Simulation summary

compound; symmetry; theory; result
Cs2H2Te; C2/c, #15; PET-OMat-S (machine-learned potential); "cell volume V 728.6 Å³; number of formula units Z 4; volume per atom 36.43 Å³"
intermetallic YZn2Al; Amm2, #38; r2SCAN; unit-cell volume (Z = 4) 295.4 Å³
RbIn4I5; I4/m; PET-OMAD-S (machine-learned potential); "unit cell volume 817.2 Å³; number of atoms in the cell 20; volume per atom 40.86 Å³"
fluorite-type PtAl2; -; rVV10+SOC; unit cell volume (Z = 4) 213.2 Å³
Er2Cr15Ga2C3; R-3m; PBE; "cell volume (hexagonal axes) 828.3 Å³; number of atoms in the cell 66; volume per atom 12.55 Å³"
HfSnC2; Cm; PET-MAD-S 1.6 (machine-learned potential); "unit cell volume 381.3 Å³; number of formula units Z 6; volume per atom 15.89 Å³"
PbZn3TeSSe2; Cm, #8; r2SCAN; cell volume (Z = 2) 413.3 Å³
intermetallic Mg4In3Bi; Pmma, #51; r2SCAN; "volume of the conventional unit cell 382.7 Å³; number of formula units Z 2; volume per atom 23.92 Å³"
intermetallic NbGa3; I4/mmm, #139; PET-OMAD-S (machine-learned potential); "unit cell volume 123.6 Å³; number of formula units Z 2"
thallium mercury iodide (Tl2HgI4); Pbam, #55; r²SCAN+rVV10; "unit cell volume 560.7 Å³; number of formula units Z 2"
intermetallic W2Mo4AlGa; Pmmm, #47; HSE06; "unit-cell volume 120.1 Å³; number of formula units Z 1"
Sc4Zr5C6N2HF; R3m, #160; r2SCAN; unit cell volume (hexagonal axes, Z = 3) 702.2 Å³